- lanthanum ditelluride (LaTe$_{2}$) (space group Pma2): r2SCAN+rVV10 states at the Fermi level per eV per atom of its element (La 5d) 0.086, states at the Fermi level per eV per atom of its element (La 4f) 0.021, states at the Fermi level per eV per atom of its element (Te 5s) 0.005, states at the Fermi level per eV per atom of its element (Te 5p) 0.075
- K2NiF4-type ZrBa$_{2}$O$_{4}$, Al substituting for Zr ($\mathrm{Al_{Zr}}$), optimal growth conditions for forming the defect: r2SCAN with HSE06 band edges (remark: further charges may be stable) formation energy with Fermi level at valence band top (charge 0) 1.38 eV, formation energy with Fermi level at valence band top (charge -1) 2.48 eV
- HgAg$_{2}$GeTeS$_{3}$ (space group Cm), free holes: HSE06+SOC Seebeck coefficient at 900 K (doping 1e+18 per cm³) 301 μV/K, Seebeck coefficient at 900 K (doping 1e+19 per cm³) 503 μV/K, Seebeck coefficient at 900 K (doping 1e+20 per cm³) 313 μV/K, Seebeck coefficient at 900 K (doping 1e+21 per cm³) 124 μV/K
- Pt$_{2}$CuSe$_{4}$ (space group P2/m): r2SCAN meta-GGA theoretical band gap 0.0 eV
- ZnMn$_{3}$C (100) (space group Pm$\bar{3}$m), top layer MnZn, then Mn$_{2}$C: r2SCAN meta-GGA work function 4.0 eV
- PtNi$_{2}$Si (space group I4/mcm): r2SCAN meta-GGA elastic constant (C11) 368 GPa, elastic constant (C12) 153 GPa, elastic constant (C13) 166 GPa, elastic constant (C33) 375 GPa, elastic constant (C44) 97.4 GPa, elastic constant (C66) 58.8 GPa
- PaRb$_{2}$CsS$_{4}$ (space group C2/m): r2SCAN+rVV10 shifted to the HSE06 gap refractive index at 589 nm (at 20° from a) 2.07, refractive index at 589 nm (along b) 2.27, refractive index at 589 nm (at 36° from c) 2.30
- Al$_{3}$In$_{4}$P$_{4}$As$_{3}$ (space group R3m), external pressure of 1.5 GPa: GGA-PBEsol volume 24 Å³/atom
- LiSiB (space group F-43m), start: r²SCAN: GW (G0W0 from r2SCAN) theoretical band gap 0.8 eV
- In$_{4}$CuPd (space group P4/mmm): r2SCAN meta-GGA unscreened plasma energy of free electrons 7.56 eV, least unscreened plasma energy over polarisations 7.21 eV, lowest plasmon 11.88 eV, plasmonic quality −ε1/ε2 at 633 nm 0.52, sunlight absorbed by an opaque piece 22 %, daylight through a 10 nm film 17 %
- TaIrCuAl (space group F-43m): GGA-PBEsol energy of formation -0.5 eV/atom
- CoCuBrCl$_{3}$ (space group P1): r2SCAN+U+rVV10 volume 25 Å³/atom
- SrHAt (space group P4/nmm): r2SCAN+rVV10 electron density of states mass 0.70 m_e, effective density of conduction states at 300 K 1.5e+19 per cm³, distance to the next conduction band 0.00 eV, hole mass 0.62 m_e, hole density of states mass 0.80 m_e, effective density of valence states at 300 K 1.8e+19 per cm³
- corundum-type Ta$_{2}$Mg$_{4}$O$_{9}$ (space group P$\bar{3}$c1), Mg vacancy diffusion, ion charge: 2, path: the easiest: HSE06 on a learned potential's paths migration barrier 1.17 eV
- MgZr2Au6 (space group C2/m): r2SCAN meta-GGA absorption of a small sphere in water (400 to 700 nm) 14 μm²/μm³, absorption of a small sphere in water (700 to 1350 nm) 6.0 μm²/μm³
- Hg$_{3}$SiSe$_{2}$F$_{6}$ (space group P$\bar{3}$m1): r2SCAN+rVV10 shifted to the HSE06 gap refractive index at long wavelengths 2.11, electronic permittivity 4.43, refractive index at 589 nm 2.20, birefringence at long wavelengths 0.103, birefringence at 589 nm 0.116, Abbe number 17
- V$_{3}$NpCs$_{2}$F$_{12}$ (space group C2/m): r2SCAN+U volume 17 Å³/atom
- MnAs2O6 (space group P-31m), at 600 K: r2SCAN+U median speed (heat carriers along the worst direction) 2.1 km/s, median lifetime (heat carriers along the worst direction) 5.1 ps
- Al$_{5}$GaInSb$_{7}$ (space group R3m): HSE06 hybrid DFT theoretical smallest direct gap 0.995 eV, shear modulus (Hill average) 31.57 GPa, Young's modulus (Hill average) 79.22 GPa, elastic constant C11 101.0 GPa, elastic constant C12 32.79 GPa, elastic constant C13 27.31 GPa
- Sc2Ni2Au (space group P4/mbm): r2SCAN meta-GGA bulk modulus 123 GPa
- Ir$_{2}$ZrSc$_{2}$ (space group P$\bar{3}$m1): r2SCAN meta-GGA resistivity times mean free path along worst axis 14.4 ×10⁻¹⁶ Ω m²
- YSbSe$_{3}$ (space group P2$_{1}$/m), Sb interstitial ($\mathrm{Sb_{i}}$), optimal growth conditions for forming the defect: r2SCAN+rVV10 with HSE06 band edges (remark: further charges may be stable) formation energy with Fermi level at valence band top (charge +3) -0.31 eV, formation energy with Fermi level at valence band top (charge +2) 0.85 eV, formation energy with Fermi level at valence band top (charge +1) 1.04 eV, formation energy with Fermi level at valence band top (charge 0) 1.69 eV, formation energy with Fermi level at valence band top (charge -1) 2.58 eV
- Mo$_{5}$Ta$_{2}$ (space group I4/mmm): PET-MAD-S 1.6 (machine-learned potential) lowest optical phonon at the zone centre (negative if imaginary) 74.76 cm⁻¹
- CdSb-type zinc monoarsenide, uniaxially strained by -2.4% along [010]: HSE12s theoretical smallest direct gap 1.423 eV
- zinc-blende strontium monoxide: rSCAN (remark: doubtful: it includes the strain energy of another functional's geometry) energy relative to the rocksalt structure 212.1 meV/atom
- YPd4As2 (space group P42/mnm), (221) surface: r2SCAN meta-GGA surface energy 1.1 J/m2
- stannous orthophosphate (Sn$_{3}$(PO$_{4}$)$_{2}$) (space group P2$_{1}$/c): HSE06 hybrid DFT theoretical band gap 4.3 eV
- HoO$_{2}$H$_{2}$Cl (space group P2$_{1}$/m): HSE06 hybrid DFT (remark: 4f levels left out) theoretical band gap 6.2 eV
- CoFe$_{4}$B$_{2}$P (space group I4/mcm): r2SCAN+SOC orbital moments (spins along c, Co) 0.058 μB, orbital moments (spins along a, Co) 0.067 μB
- In$_{2}$Zn$_{2}$La$_{3}$ (space group C2/m): r2SCAN meta-GGA states at the Fermi level per eV per atom of its element (La 5d) 1.26, states at the Fermi level per eV per atom of its element (La 4f) 0.092, states at the Fermi level per eV per atom of its element (Zn 3d) 0.013, states at the Fermi level per eV per atom of its element (In 5s) 0.023, states at the Fermi level per eV per atom of its element (In 5p) 0.56
- Y5Rh19P12 (space group P-62m): r2SCAN meta-GGA mean Bader basin volume (Y) 13.9 Å³, mean Bader basin volume (Rh) 15.7 Å³, mean Bader basin volume (P) 14.1 Å³
- CoZn8 (space group P-62m): GGA-PBEsol net moment 0.0 μB/atom